DFT (PBEsol) predicts that HfPb4S12Zr3 in Pm, monoclinic has a cell volume V of 462.5 Å³ and a number of formula units Z of 1.